PW91 run on Li2Ag (R3m) finished: cell volume (hexagonal axes) = 158.2 Å³, number of atoms in the cell = 9, volume per atom = 17.57 Å³
r2SCAN run on NiAg (Pmma) finished: cell volume = 55.69 Å³, number of atoms in the cell = 4
r2SCAN run on Pd7ZnP2 (I4/mmm) finished: cell volume (Z = 2) = 298.0 Å³
r2SCAN run on LaCu4P3 (P4/nmm) finished: cell volume (16 atoms) = 245.9 Å³
r2SCAN run on CuAu-ordered AgInSe2 (P-4m2) finished: cell volume (4 atoms) = 112.0 Å³
PBEsol run on MnPdN2 (I-42d) finished: cell volume (Z = 4) = 174.1 Å³
LDA run on KNbO3 (Pm-3m) finished: cell volume = 61.73 Å³, number of atoms in the cell = 5, volume per atom = 12.35 Å³
HSE06 run on SnSi2GeSe8 (C2) finished: cell volume = 692.3 Å³, number of formula units Z = 2
r2SCAN+rVV10 run on Li5Hg2Bi5 (I4mm) finished: cell volume = 563.0 Å³, number of formula units Z = 2
PBEsol run on Hf2SiGeO8 (Imm2) finished: cell volume = 254.3 Å³, number of formula units Z = 2, volume per atom = 10.60 Å³
r2SCAN run on AlMgZnSbO6 (R3) finished: cell volume (hexagonal axes) = 301.1 Å³, number of atoms in the cell = 30, volume per atom = 10.04 Å³
r2SCAN run on NaBeP (P-6m2) finished: cell volume = 51.83 Å³, number of formula units Z = 1